First-principles data

crystal & space group & theory & result \\
\hline
MgFeSi2N4 & P21 & r²SCAN & total magnetic moment 0.00 μB/formula unit \\
Cr$_3$TiN (chromium titanium nitride) & R-3m & DFT-LDA & net moment m per formula unit 0.02 μB \\
ClSTa & R3m & rev-vdW-DF2 & net magnetic moment 0.00 μB/formula unit \\
HMg$_2$N$_2$Sc & R3m & r²SCAN & net magnetic moment 0.00 μB per formula unit \\